Simulation summary

LaPt2Rh3 [No. 191]; r2SCAN; Rh–Pt nearest-neighbor distance 2.66 Å; La–Pt nearest-neighbor distance 3.08 Å